- SrPtP2O7 [Imma]: HSE computed bandgap energy 2.26 eV
- Ga3In2As4Sb [R3m]: HISS computed bandgap energy 0.00 eV